Calculated properties

[LDA] NiAs-type TiSb (P6₃/mmc): cell volume V (Z = 2) = 82.92 Å³, volume per atom = 20.73 Å³